Simulation summary

crystal; symmetry; method; remark; ΔH_f [eV atom⁻¹]
Cs2Au2NpTe4; C2/m; r2SCAN+rVV10; -; -0.92
La₄IrTeSe₂; P2/m; r2SCAN+rVV10; -; -1.75
Co3Ni4Rh2; C2/m; r2SCAN meta-GGA; -; 0.00
tantalum nickel telluride (TaNi₂Te₂); Pnma; r2SCAN+rVV10; -; -0.39
magnesium mercury zinc telluride (Mg₃HgZn₂Te₆); P3m1; PET-OMat-S+D3(BJ) (machine-learned potential); -; -0.53
K2BaPu2O7; I4/mmm; r2SCAN+U; -; -2.84
potassium copper vanadium chloride (KCuVCl₆); C2; r2SCAN+U+rVV10; -; -1.40
Ag₃ReO₄Te; P2₁2₁2₁; r2SCAN meta-GGA; -; -0.93
strontium tin vanadium oxide (Sr₃Sn₂VO₉); C2/m; r2SCAN+U; -; -2.66
ZnNiTe3O8; C2; r2SCAN+U; -; -1.30
intermetallic Ca₂MgIr₂Al; Ibam; r2SCAN meta-GGA; -; -0.56
Ca₄SiN₄; P2₁/c; r2SCAN meta-GGA; -; -1.26
tungsten hafnium telluride (WHfTe₄); Cm; r2SCAN+rVV10; -; -0.36
Cu4As; I4/m; BEEF-vdW; doubtful: it includes the strain energy of another functional's geometry; 0.08
intermetallic Eu₄Ir; I4₁/amd; r2SCAN meta-GGA; -; -0.31
thallium copper scandium sulfide (Tl₅Cu₄Sc₁₀S₂₀); P-1; r2SCAN+rVV10; -; -1.57